First-principles data

With r2SCAN+rVV10, we obtain for diaboleite (Pb₂Cu(OH)₄Cl₂) a C11 of 93.4 GPa, a C12 of 26.4 GPa, a C13 of 22.0 GPa, a C33 of 53.9 GPa, a C44 of 11.3 GPa and a C66 of 18.1 GPa.

Calculations on monoclinic Ta₂NiP (P2₁/m) with r2SCAN yield a C11 of 420 GPa, a C12 of 173 GPa, a C13 of 161 GPa, a C22 of 418 GPa, a C23 of 183 GPa and a C33 of 370 GPa.